DFT results

Formula & Symmetry & Functional & Remark & Ratio of κph along the most conductive direction to that along the least conductive (300 K, Boltzmann equation, r²SCAN+U) & r2SCAN+U BTE phonon thermal conductivity κph in the direction of poorest heat conduction at room temperature [W m-1 K-1] & Isotropically averaged lattice contribution to the thermal conductivity at room temperature (DFT+U, r2SCAN functional) [W m-1 K-1] \\
\hline
Hf2MoO6 & P-1 & Boltzmann equation in r2SCAN+U & without scattering by spins & 1.67 & 15.01 & 19.37 \\